Computed values

PBEsol run on Heusler InPd₂Lu finished: lowest zone-center optical phonon frequency (negative if imaginary) = 92.70 1/cm, directionally averaged linear coefficient of thermal expansion (CTE) at 300 K = 14.11 10⁻⁶/K, overall Grueneisen parameter (T = 300 K) = 2.385, Cp at 300 K = 101.80 J/(mol K), S_298.15 = 176.48 J/(mol K)
PBEsol run on Heusler AlNi₂Zr finished: lowest zone-center optical phonon frequency (negative if imaginary) = 99.51 1/cm, directionally averaged linear coefficient of thermal expansion (CTE) at 300 K = 11.18 10⁻⁶/K, overall Grueneisen parameter (T = 300 K) = 1.959, Cp at 300 K = 97.00 J/(mol K), S_298.15 = 131.64 J/(mol K)
PBEsol run on RbLaO2 [R-3m] finished: lowest zone-center optical phonon frequency (negative if imaginary) = 62.18 1/cm, directionally averaged linear coefficient of thermal expansion (CTE) at 300 K = 13.57 10⁻⁶/K, α⊥c(300 K) = 9.954 10⁻⁶/K, CTE ∥ c at 300 K = 20.80 10⁻⁶/K, overall Grueneisen parameter (T = 300 K) = 1.450, Cp at 300 K = 92.32 J/(mol K)
PBEsol run on FeB-type ZrSi finished: lowest zone-center optical phonon frequency (negative if imaginary) = 150.4 1/cm, directionally averaged linear coefficient of thermal expansion (CTE) at 300 K = 7.077 10⁻⁶/K, overall Grueneisen parameter (T = 300 K) = 1.527, Cp at 300 K = 44.42 J/(mol K), S_298.15 = 47.08 J/(mol K) [expt.: ZrSi (phase not stated): linear thermal expansion coefficient 8.3 10⁻⁶/K]
PET-OMAD-S (machine-learned potential) run on CaF2 [Fm-3m] finished: lowest zone-center optical phonon frequency (negative if imaginary) = 250.0 1/cm, directionally averaged linear coefficient of thermal expansion (CTE) at 300 K = 19.35 10⁻⁶/K, overall Grueneisen parameter (T = 300 K) = 1.767, Cp at 300 K = 67.83 J/(mol K), S_298.15 = 69.48 J/(mol K) [expt.: linear thermal expansion coefficient 19 10⁻⁶/K (fluorite, 273 to 373 K), Grüneisen parameter 1.83, heat capacity 68.7 J/(mol K) (fluorspar, 303 K), standard entropy 68.87 J/(mol K) (fluorite, 298 K)]
PBEsol run on AlIn₃P₄ [P4̄m2, tetragonal] finished: lowest zone-center optical phonon frequency (negative if imaginary) = 57.81 1/cm, directionally averaged linear coefficient of thermal expansion (CTE) at 300 K = 4.103 10⁻⁶/K, overall Grueneisen parameter (T = 300 K) = 0.573, Cp at 300 K = 177.68 J/(mol K), S_298.15 = 235.92 J/(mol K)
PBEsol run on wurtzite BN, at 8 GPa finished: lowest zone-center optical phonon frequency (negative if imaginary) = 469.5 1/cm, directionally averaged linear coefficient of thermal expansion (CTE) at 300 K = 1.446 10⁻⁶/K, α⊥c(300 K) = 1.436 10⁻⁶/K, CTE ∥ c at 300 K = 1.466 10⁻⁶/K, overall Grueneisen parameter (T = 300 K) = 0.794, Cp at 300 K = 15.806 J/(mol K) [expt.: BN (w-BN (wurtzite), P63mc) at ambient pressure: heat capacity 16.51 J/(mol K) (300 K); BN (wurtzite, P63mc) at ambient pressure: linear thermal expansion coefficient 2.7 10⁻⁶/K (296 K), linear thermal expansion coefficient 2.3 10⁻⁶/K (in the basal plane, 300 K), linear thermal expansion coefficient 2.7 10⁻⁶/K (along c, 300 K)]
PET-OMAD-S (machine-learned potential) run on chalcopyrite MgGeAs₂ finished: lowest zone-center optical phonon frequency (negative if imaginary) = 60.95 1/cm, directionally averaged linear coefficient of thermal expansion (CTE) at 300 K = 5.483 10⁻⁶/K, overall Grueneisen parameter (T = 300 K) = 0.575, Cp at 300 K = 92.64 J/(mol K), S_298.15 = 133.88 J/(mol K)
PBEsol run on D022 Al₃Ti [I4/mmm, tetragonal], at 1.5 GPa finished: lowest zone-center optical phonon frequency (negative if imaginary) = 206.9 1/cm, directionally averaged linear coefficient of thermal expansion (CTE) at 300 K = 9.981 10⁻⁶/K, α⊥c(300 K) = 10.02 10⁻⁶/K, CTE ∥ c at 300 K = 9.897 10⁻⁶/K, overall Grueneisen parameter (T = 300 K) = 1.477, Cp at 300 K = 89.36 J/(mol K) [expt.: Al3Ti (I4/mmm) at ambient pressure: linear thermal expansion coefficient 14 10⁻⁶/K, linear thermal expansion coefficient 13.5 10⁻⁶/K; Al3Ti (I4/mmm) at ambient pressure: linear thermal expansion coefficient 10.65 10⁻⁶/K (293 to 1143 K), heat capacity 98.38 J/(mol K) (298 K)]
PET-OMAD-S (machine-learned potential) run on InAgSe₂ [R3̄m, rhombohedral] finished: lowest zone-center optical phonon frequency (negative if imaginary) = 64.20 1/cm, directionally averaged linear coefficient of thermal expansion (CTE) at 300 K = 19.73 10⁻⁶/K, overall Grueneisen parameter (T = 300 K) = 2.175, Cp at 300 K = 101.44 J/(mol K), S_298.15 = 181.48 J/(mol K) [expt.: InAgSe2 (chalcopyrite, I-42d): linear thermal expansion coefficient -0.5 10⁻⁶/K (301 K, average over axes, X-ray powder diffraction)]
PET-OMAD-S (machine-learned potential) run on In₄P₃Sb [I4̄2m, tetragonal] finished: lowest zone-center optical phonon frequency (negative if imaginary) = 55.34 1/cm, directionally averaged linear coefficient of thermal expansion (CTE) at 300 K = 7.423 10⁻⁶/K, overall Grueneisen parameter (T = 300 K) = 0.906, Cp at 300 K = 185.76 J/(mol K), S_298.15 = 283.84 J/(mol K)
PET-OMAD-S (machine-learned potential) run on SnNaN [P6₃mc, hexagonal] finished: lowest zone-center optical phonon frequency (negative if imaginary) = 43.63 1/cm, directionally averaged linear coefficient of thermal expansion (CTE) at 300 K = 15.74 10⁻⁶/K, α⊥c(300 K) = 8.089 10⁻⁶/K, CTE ∥ c at 300 K = 31.04 10⁻⁶/K, overall Grueneisen parameter (T = 300 K) = 1.230, Cp at 300 K = 65.61 J/(mol K)